DFT-r2SCAN run on rock-salt YN in Fm-3m finished: temperature coefficient of the valence band edge at 300 K (fixed lattice) = -0.05 meV/K, fixed-lattice zero-point renormalisation of the valence band edge = 52 meV, electron–phonon renormalisation of the valence band maximum at 300 K with fixed lattice parameters = 36 meV